Calculated properties

Within r2SCAN, orthorhombic Mg5CuAu6 [Immm, #71] is found to have an average QTAIM atomic volume of Mg of 5.6 Å³, an average QTAIM atomic volume of Cu of 12.2 Å³ and an average QTAIM atomic volume of Au of 27.1 Å³.

Within r²SCAN+U, monoclinic CsFe2P5O16 [Pc, #7] is found to have an average QTAIM atomic volume of Cs of 37.6 Å³, an average QTAIM atomic volume of Fe of 7.5 Å³, an average QTAIM atomic volume of P of 2.8 Å³ and an average QTAIM atomic volume of O of 16.1 Å³.

La5Ge3 [P63/mcm] was studied in r2SCAN, where its average QTAIM atomic volume of La equals 27.2 Å³ and its average QTAIM atomic volume of Ge equals 35.5 Å³.

V6IrGa [Pm-3] was studied in r2SCAN, where its average QTAIM atomic volume of V equals 11.3 Å³, its average QTAIM atomic volume of Ir equals 22.5 Å³ and its average QTAIM atomic volume of Ga equals 17.1 Å³.

Within r2SCAN, CaAl12O19 [P63/mmc] is found to have an average QTAIM atomic volume of Ca of 12.4 Å³, an average QTAIM atomic volume of Al of 3.2 Å³ and an average QTAIM atomic volume of O of 12.7 Å³.

tetragonal Fe2Al [I4/mmm, #139] was studied in r2SCAN, where its average QTAIM atomic volume of Fe equals 14.5 Å³ and its average QTAIM atomic volume of Al equals 8.1 Å³.

Within r2SCAN, triclinic Na2HP3O9 [P-1, #2] is found to have an average QTAIM atomic volume of Na of 8.5 Å³, an average QTAIM atomic volume of H of 1.1 Å³, an average QTAIM atomic volume of P of 3.0 Å³ and an average QTAIM atomic volume of O of 17.3 Å³.

Hf2ZrRu5B2 [P4/mbm] was studied in r2SCAN, where its average QTAIM atomic volume of Hf equals 12.7 Å³, its average QTAIM atomic volume of Zr equals 12.2 Å³, its average QTAIM atomic volume of Ru equals 17.3 Å³ and its average QTAIM atomic volume of B equals 7.8 Å³.

rhombohedral LaCo2Zn [R-3m, #166] was studied in r2SCAN, where its average QTAIM atomic volume of La equals 25.5 Å³, its average QTAIM atomic volume of Co equals 17.0 Å³ and its average QTAIM atomic volume of Zn equals 17.2 Å³.

LaSiAs3 [Pbca] was studied in r2SCAN, where its average QTAIM atomic volume of La equals 21.7 Å³, its average QTAIM atomic volume of Si equals 12.5 Å³ and its average QTAIM atomic volume of As equals 28.3 Å³.

Within r²SCAN+rVV10, monoclinic KPbSnCl5 [C2/c, #15] is found to have an average QTAIM atomic volume of K of 22.1 Å³, an average QTAIM atomic volume of Pb of 24.5 Å³, an average QTAIM atomic volume of Sn of 24.0 Å³ and an average QTAIM atomic volume of Cl of 34.1 Å³.

rhombohedral SrLa3Rh8 [R3m, #160] was studied in r2SCAN, where its average QTAIM atomic volume of Sr equals 16.0 Å³, its average QTAIM atomic volume of La equals 19.7 Å³ and its average QTAIM atomic volume of Rh equals 18.7 Å³.

LaCuSb2 [P4/nmm] was studied in r²SCAN+rVV10, where its average QTAIM atomic volume of La equals 22.6 Å³, its average QTAIM atomic volume of Cu equals 15.1 Å³ and its average QTAIM atomic volume of Sb equals 30.7 Å³.

hexagonal YTa2B6 [P6/mmm, #191] was studied in r2SCAN, where its average QTAIM atomic volume of Y equals 11.4 Å³, its average QTAIM atomic volume of Ta equals 12.4 Å³ and its average QTAIM atomic volume of B equals 8.8 Å³.

monoclinic ScHf2ZrP4 [P2/m, #10] was studied in r2SCAN, where its average QTAIM atomic volume of Sc equals 10.4 Å³, its average QTAIM atomic volume of Hf equals 13.2 Å³, its average QTAIM atomic volume of Zr equals 13.6 Å³ and its average QTAIM atomic volume of P equals 23.8 Å³.

Within r²SCAN+U, triclinic SrIn2UBr8 [P-1, #2] is found to have an average QTAIM atomic volume of Sr of 20.3 Å³, an average QTAIM atomic volume of In of 33.6 Å³, an average QTAIM atomic volume of U of 20.3 Å³ and an average QTAIM atomic volume of Br of 42.2 Å³.

tetragonal La2CuAgAs2O2 [P-4m2, #115] was studied in r2SCAN, where its average QTAIM atomic volume of La equals 19.8 Å³, its average QTAIM atomic volume of Cu equals 14.5 Å³, its average QTAIM atomic volume of Ag equals 18.9 Å³, its average QTAIM atomic volume of As equals 25.7 Å³ and its average QTAIM atomic volume of O equals 13.4 Å³.

tetragonal Mn2O2Se [I4/mmm, #139] was studied in r2SCAN, where its average QTAIM atomic volume of Mn equals 9.4 Å³, its average QTAIM atomic volume of O equals 11.9 Å³ and its average QTAIM atomic volume of Se equals 24.9 Å³.

MnCoAs2 [Pmc21] was studied in r2SCAN, where its average QTAIM atomic volume of Mn equals 10.9 Å³, its average QTAIM atomic volume of Co equals 10.9 Å³ and its average QTAIM atomic volume of As equals 18.5 Å³.

double perovskite Mn2FeReO6 was studied in r²SCAN+U, where its average QTAIM atomic volume of Mn equals 9.9 Å³, its average QTAIM atomic volume of Fe equals 9.1 Å³, its average QTAIM atomic volume of Re equals 9.4 Å³ and its average QTAIM atomic volume of O equals 11.6 Å³.

orthorhombic La2CrSbO7 [Imma, #74] was studied in r²SCAN+U, where its average QTAIM atomic volume of La equals 17.7 Å³, its average QTAIM atomic volume of Cr equals 8.4 Å³, its average QTAIM atomic volume of Sb equals 9.2 Å³ and its average QTAIM atomic volume of O equals 13.3 Å³.

ZrRhGe2 [Pbam] was studied in r2SCAN, where its average QTAIM atomic volume of Zr equals 14.3 Å³, its average QTAIM atomic volume of Rh equals 17.2 Å³ and its average QTAIM atomic volume of Ge equals 17.1 Å³.

cubic TaCoRuGa [F-43m, #216] was studied in r2SCAN, where its average QTAIM atomic volume of Ta equals 13.1 Å³, its average QTAIM atomic volume of Co equals 12.5 Å³, its average QTAIM atomic volume of Ru equals 17.7 Å³ and its average QTAIM atomic volume of Ga equals 12.3 Å³.

Within r2SCAN, LaNiIn2 [Cmcm] is found to have an average QTAIM atomic volume of La of 23.8 Å³, an average QTAIM atomic volume of Ni of 18.0 Å³ and an average QTAIM atomic volume of In of 24.5 Å³.

Within r2SCAN, Sr2Rh3Sb2 [C2/m] is found to have an average QTAIM atomic volume of Sr of 19.9 Å³, an average QTAIM atomic volume of Rh of 24.1 Å³ and an average QTAIM atomic volume of Sb of 26.3 Å³.

monoclinic V2O3F [C2, #5] was studied in r²SCAN+U, where its average QTAIM atomic volume of V equals 7.4 Å³, its average QTAIM atomic volume of O equals 12.1 Å³ and its average QTAIM atomic volume of F equals 11.6 Å³.

Sr6PdPt2 [P-31m] was studied in r2SCAN, where its average QTAIM atomic volume of Sr equals 28.7 Å³, its average QTAIM atomic volume of Pd equals 67.6 Å³ and its average QTAIM atomic volume of Pt equals 50.2 Å³.